Calculated properties

At the GGA-PBE level, cubic Laves phase Ir2Nd shows a conventional cell volume of 455.0 Å³ and a number of atoms in the cell of 24.

According to vdW-DF3-opt1, chalcopyrite MgP2Si has a conventional cell volume (Z = 4) of 334.5 Å³.

According to HSE, Li6O6U (space group R-3m, no. 166) has a conventional cell volume (hexagonal axes, 39 atoms) of 442.3 Å³.

According to GGA-PBEsol, tetragonal OPd has a conventional cell volume of 49.71 Å³, a number of formula units Z of 2 and a volume per atom of 12.43 Å³.

At the r2SCAN+rVV10 level, CrSiTeO7 (space group P21/c) shows a conventional cell volume (40 atoms) of 417.6 Å³ and a volume per atom of 10.44 Å³.

According to r²SCAN, TaW (space group P4/nmm, no. 129) has a conventional cell volume of 67.32 Å³ and a number of atoms in the cell of 4.

At the WC level, Cd3S2Te (space group P3m1, no. 156) shows a conventional cell volume (6 atoms) of 165.9 Å³.

According to r²SCAN, AlCuPt2 (space group I4/mmm, no. 139) has a conventional cell volume of 109.9 Å³ and a number of atoms in the cell of 8.